Calculated properties

We ran PBEsol+U on MnGe3SSe3 [Cm] (remark: not the ground state) and found that its volume of the unit cell is 332.1 Å³ and its number of atoms in the cell is 16.
We ran PBE on NiCeSrO4 [I4mm, no. 107] and found that its volume of the unit cell (Z = 2) is 183.6 Å³.
We ran PBEsol on PdSrP [P-6m2, no. 187] and found that its volume of the unit cell is 64.31 Å³ and its number of atoms in the cell is 3.
When Ga3InTe2S2 [P3m1, no. 156] is calculated with LDA, the volume of the unit cell is 206.6 Å³ and the number of formula units Z is 1.
We ran PBE on AlIn5Sb6 [Cm, no. 8] and found that its volume of the unit cell (24 atoms) is 858.0 Å³.
When elpasolite CLLC is calculated with BLYP, the volume of the unit cell is 1357 Å³, the number of atoms in the cell is 40 and the volume per atom is 33.94 Å³.
When Mo3NbSe6Te2 [P3m1, no. 156] is calculated with r²SCAN+D3(BJ), the volume of the unit cell (12 atoms) is 263.9 Å³.
When BiAu4Ca5 [P4/mmm, no. 123] is calculated with r²SCAN, the volume of the unit cell is 248.2 Å³ and the number of atoms in the cell is 10.
We ran r²SCAN+rVV10 on BiTeS4 [C2, no. 5] and found that its volume of the unit cell (Z = 4) is 651.8 Å³ and its volume per atom is 27.16 Å³.
We ran r²SCAN+rVV10 on Ga4La4SeS [C2/m, no. 12] and found that its volume of the unit cell (20 atoms) is 499.5 Å³.
We ran SCAN on GaBN2 [P3m1, no. 156] and found that its volume of the unit cell (4 atoms) is 35.23 Å³.
We ran OFR2 on antifluorite beryllium carbide and found that its volume of the unit cell (Z = 4) is 82.08 Å³.
When W2GeSi3 [Cm, no. 8] is calculated with PBEsol, the volume of the unit cell is 165.1 Å³, the number of atoms in the cell is 12 and the volume per atom is 13.76 Å³.
We ran SCAN on BaSrHfSnO6 [F-43m] and found that its volume of the unit cell (Z = 4) is 553.6 Å³.
We ran r²SCAN on scandium borate [P6322, no. 182] and found that its volume of the unit cell (Z = 2) is 101.5 Å³.
When IrO7N2 [P41, no. 76] is calculated with r²SCAN+rVV10, the volume of the unit cell is 531.2 Å³ and the number of atoms in the cell is 40.